Formula & Symmetry & Method & Remark & Result & measured \\
\hline
Y3FeAl3Ge2 & P-62m & r2SCAN & - & antiferromagnetic-to-paramagnetic transition temperature 192 K; T_MFA 901 K; paramagnetic Curie temperature θ_p -1060 K; magnon bandwidth 215 meV; max. magnon speed 130 km s⁻¹; spin-wave velocity along the slowest direction 28 km s⁻¹ & - \\
CrSiSe3 & R-3 & r2SCAN+rVV10 & - & antiferromagnetic-to-paramagnetic transition temperature 28 K; T_MFA 40 K; paramagnetic Curie temperature θ_p -18 K; magnon bandwidth 7.3 meV; max. magnon speed 2.8 km s⁻¹; spin-wave velocity along the slowest direction 2.4 km s⁻¹ & - \\
LaCrO3 & Pnma & r2SCAN & - & antiferromagnetic-to-paramagnetic transition temperature 219 K; T_MFA 308 K; paramagnetic Curie temperature θ_p -331 K; magnon bandwidth 56 meV; max. magnon speed 19 km s⁻¹ & Néel temperature 290 K (perovskite), Curie-Weiss temperature -600 K (very approximate, Curie-Weiss law poorly obeyed) \\
Cu2Co(AsO4)2 & P-1 & r2SCAN+U & - & antiferromagnetic-to-paramagnetic transition temperature 30 K; T_MFA 50 K; paramagnetic Curie temperature θ_p -28 K; magnon bandwidth 29 meV; max. magnon speed 4.7 km s⁻¹; spin-wave velocity along the slowest direction 1.2 km s⁻¹ & - \\
KCuCl2F & I4/mcm & r2SCAN+U & - & antiferromagnetic-to-paramagnetic transition temperature 135 K; T_MFA 319 K; paramagnetic Curie temperature θ_p -291 K; magnon bandwidth 172 meV; max. magnon speed 88 km s⁻¹; spin-wave velocity along the slowest direction 31 km s⁻¹ & - \\
NiZrF6 & R-3 & r2SCAN+U & - & antiferromagnetic-to-paramagnetic transition temperature 3.6 K; T_MFA 4.8 K; paramagnetic Curie temperature θ_p -5.9 K; magnon bandwidth 1.4 meV; max. magnon speed 0.92 km s⁻¹ & - \\
henmilite (Ca2Cu[B(OH)4]2(OH)4) & - & r2SCAN+U & - & antiferromagnetic-to-paramagnetic transition temperature 1.8 K; T_MFA 4.1 K; paramagnetic Curie temperature θ_p -4.0 K; magnon bandwidth 2.1 meV; max. magnon speed 1.3 km s⁻¹; spin-wave velocity along the slowest direction 0.07 km s⁻¹ & - \\
Sc4PtIn3 & P4/mmm & r2SCAN & - & antiferromagnetic-to-paramagnetic transition temperature 170 K; T_MFA 295 K; paramagnetic Curie temperature θ_p 265 K; magnon bandwidth 702 meV & - \\
Ba2LaMoO6 & C2/m & r2SCAN+U & - & antiferromagnetic-to-paramagnetic transition temperature 20 K; T_MFA 42 K; paramagnetic Curie temperature θ_p -43 K; magnon bandwidth 22 meV; max. magnon speed 16 km s⁻¹; spin-wave velocity along the slowest direction 1.7 km s⁻¹ & - \\
K2WBr6 & I4/m & r2SCAN+U+rVV10 & - & antiferromagnetic-to-paramagnetic transition temperature 7.2 K; T_MFA 11 K; paramagnetic Curie temperature θ_p -20 K; magnon bandwidth 4.0 meV; max. magnon speed 3.4 km s⁻¹; spin-wave velocity along the slowest direction 1.3 km s⁻¹ & K2WBr6 (phase not stated): Curie-Weiss temperature -200 K \\
C4H6Mn2O6 & P21/c & r2SCAN+U+rVV10 & - & antiferromagnetic-to-paramagnetic transition temperature 34 K; T_MFA 81 K; paramagnetic Curie temperature θ_p -74 K; magnon bandwidth 8.8 meV; max. magnon speed 3.3 km s⁻¹ & - \\
LiTlFe2Cl8 & C2/m & r2SCAN+U+rVV10 & - & antiferromagnetic-to-paramagnetic transition temperature 6.4 K; T_MFA 14 K; paramagnetic Curie temperature θ_p -14 K & - \\
manganese(II) metaphosphate (MnP2O6) & C2/c & r2SCAN+U & - & antiferromagnetic-to-paramagnetic transition temperature 9.7 K; T_MFA 13 K; paramagnetic Curie temperature θ_p -5.2 K; magnon bandwidth 1.8 meV; max. magnon speed 0.69 km s⁻¹; spin-wave velocity along the slowest direction 0.28 km s⁻¹ & - \\
CoIrCuGe & F-43m & r2SCAN & - & antiferromagnetic-to-paramagnetic transition temperature 256 K; T_MFA 347 K; paramagnetic Curie temperature θ_p -440 K; magnon bandwidth 178 meV & - \\
BaCu(SO4)2 & P-1 & r2SCAN+U & - & antiferromagnetic-to-paramagnetic transition temperature 0.43 K; T_MFA 1.5 K; paramagnetic Curie temperature θ_p -1.4 K; magnon bandwidth 0.81 meV; max. magnon speed 0.52 km s⁻¹ & - \\
Rb3CoO2 & Pnma & r2SCAN & - & antiferromagnetic-to-paramagnetic transition temperature 4.5 K; T_MFA 8.6 K; paramagnetic Curie temperature θ_p -11 K; magnon bandwidth 2.3 meV; max. magnon speed 1.1 km s⁻¹; spin-wave velocity along the slowest direction 0.54 km s⁻¹ & - \\
LiCa3RuO6 & R-3c & r2SCAN & - & antiferromagnetic-to-paramagnetic transition temperature 100 K; T_MFA 136 K; paramagnetic Curie temperature θ_p -143 K; magnon bandwidth 24 meV; max. magnon speed 14 km s⁻¹; spin-wave velocity along the slowest direction 10 km s⁻¹ & - \\
C3H7CoNO7 & P212121 & r2SCAN+U+rVV10 & - & antiferromagnetic-to-paramagnetic transition temperature 17 K; T_MFA 24 K; paramagnetic Curie temperature θ_p -25 K; magnon bandwidth 4.2 meV; max. magnon speed 2.4 km s⁻¹; spin-wave velocity along the slowest direction 1.8 km s⁻¹ & - \\
KHgMnCl5 & C2/c & r2SCAN+U+rVV10 & - & antiferromagnetic-to-paramagnetic transition temperature 4.7 K; T_MFA 6.3 K; paramagnetic Curie temperature θ_p -6.3 K; magnon bandwidth 0.65 meV; max. magnon speed 0.47 km s⁻¹; spin-wave velocity along the slowest direction 0.25 km s⁻¹ & - \\
bradaczekite (NaCu4(AsO4)3) & - & r2SCAN+U & - & antiferromagnetic-to-paramagnetic transition temperature 42 K; T_MFA 117 K; paramagnetic Curie temperature θ_p -109 K; magnon bandwidth 83 meV; max. magnon speed 11 km s⁻¹; spin-wave velocity along the slowest direction 3.3 km s⁻¹ & - \\
La2Fe2Si2B & C2/m & r2SCAN & The state that began with all its spins parallel has lost its moments, and lies 47 meV per spin above this order in r2SCAN, which is far less than parallel spins do in the model. So its spins don't follow the model, and none of these values can be relied on & antiferromagnetic-to-paramagnetic transition temperature 296 K; T_MFA 476 K; paramagnetic Curie temperature θ_p -790 K; magnon bandwidth 230 meV; max. magnon speed 110 km s⁻¹ & - \\
CuMgPt2O6 & Cmmm & r2SCAN+U & - & antiferromagnetic-to-paramagnetic transition temperature 31 K; T_MFA 38 K; paramagnetic Curie temperature θ_p 14 K; magnon bandwidth 35 meV; max. magnon speed 7.4 km s⁻¹; spin-wave velocity along the slowest direction 4.7 km s⁻¹ & - \\
barium nickel fluoride (BaNiF4) & Cmc21 & r2SCAN+U & - & antiferromagnetic-to-paramagnetic transition temperature 45 K; T_MFA 113 K; paramagnetic Curie temperature θ_p -117 K; magnon bandwidth 29 meV; max. magnon speed 15 km s⁻¹ & Néel temperature 70 K \\
FeAs2O4 & P42/mbc & r2SCAN+U & - & antiferromagnetic-to-paramagnetic transition temperature 42 K; T_MFA 125 K; paramagnetic Curie temperature θ_p -145 K; magnon bandwidth 17 meV; max. magnon speed 7.1 km s⁻¹; spin-wave velocity along the slowest direction 2.9 km s⁻¹ & - \\
Ba3Mn2NbO9 & C2/m & r2SCAN+U & - & antiferromagnetic-to-paramagnetic transition temperature 76 K; T_MFA 970 K; paramagnetic Curie temperature θ_p 787 K; magnon bandwidth 273 meV; max. magnon speed 10 km s⁻¹ & - \\
AlB12C2 & Cm & r2SCAN & - & antiferromagnetic-to-paramagnetic transition temperature 111 K; T_MFA 129 K; paramagnetic Curie temperature θ_p -86 K; magnon bandwidth 111 meV; max. magnon speed 66 km s⁻¹ & - \\
Ti4Nb3Al & P4/mmm & r2SCAN & The state that began with all its spins parallel has lost its moments, and lies 20 meV per spin above this order in r2SCAN, which is far less than parallel spins do in the model. So its spins don't follow the model, and none of these values can be relied on & antiferromagnetic-to-paramagnetic transition temperature 481 K; T_MFA 589 K; paramagnetic Curie temperature θ_p -340 K; magnon bandwidth 320 meV; max. magnon speed 93 km s⁻¹ & - \\
Ag2MnSiS4 & I-42m & r2SCAN & - & antiferromagnetic-to-paramagnetic transition temperature 9.3 K; T_MFA 21 K; paramagnetic Curie temperature θ_p -33 K; magnon bandwidth 2.8 meV; max. magnon speed 2.3 km s⁻¹ & - \\
Na5CoO2Te & P4/mmm & r2SCAN & - & antiferromagnetic-to-paramagnetic transition temperature 14 K; T_MFA 27 K; paramagnetic Curie temperature θ_p -34 K; magnon bandwidth 7.0 meV; max. magnon speed 3.5 km s⁻¹; spin-wave velocity along the slowest direction 1.1 km s⁻¹ & - \\
MgIn6WO12 & P-1 & r2SCAN+U & - & antiferromagnetic-to-paramagnetic transition temperature 5.2 K; T_MFA 7.7 K; paramagnetic Curie temperature θ_p -5.5 K; magnon bandwidth 2.8 meV; max. magnon speed 1.2 km s⁻¹; spin-wave velocity along the slowest direction 0.58 km s⁻¹ & - \\
NiV2Te2O10 & P-1 & r2SCAN+U & - & antiferromagnetic-to-paramagnetic transition temperature 9.7 K; T_MFA 14 K; paramagnetic Curie temperature θ_p -5.9 K; magnon bandwidth 4.8 meV; max. magnon speed 2.3 km s⁻¹; spin-wave velocity along the slowest direction 0.95 km s⁻¹ & - \\
TiCoGe & P-62m & r2SCAN & - & antiferromagnetic-to-paramagnetic transition temperature 209 K; T_MFA 372 K; paramagnetic Curie temperature θ_p -57 K; magnon bandwidth 440 meV; max. magnon speed 51 km s⁻¹ & - \\